Compound  Symmetry  Method  Bulk modulus B_0 [GPa]
SrPd3Si  P4/nmm  DFT-r2SCAN  106